Computed values

* BiSc3S6 (space group #11), (2 0 -1) facet: band alignment in G0W0 (on r2SCAN's bands) (remark: about 0.8 eV more on a face of like energy) surface ionization energy (G0W0) 6.51 eV, E_vac − E_CBM (G0W0, most stable face) 3.77 eV